crystal, symmetry, method, surface energy [J/m²]
(01-11)-oriented ordered K0.5Na0.5ZnAs surface, "P-3m1, no. 164", r2SCAN+rVV10, 0.65